Calculated properties

DFT (PBEsol) run on Ge2ZrHfO6 in Pmm2 finished: cell volume (10 atoms) = 136.2 Å³
DFT (r2SCAN) run on monoclinic Al2 Be1 Mg1 N6 Si2 in #4 finished: cell volume = 239.8 Å³, number of atoms in the cell = 24
DFT (r2SCAN) run on trigonal Be1 N2 Ti1 in #156 finished: cell volume = 35.36 Å³, number of formula units Z = 1
DFT (r2SCAN) run on tetragonal ordered IrGa0.5Al0.5 in #123 finished: cell volume (4 atoms) = 54.48 Å³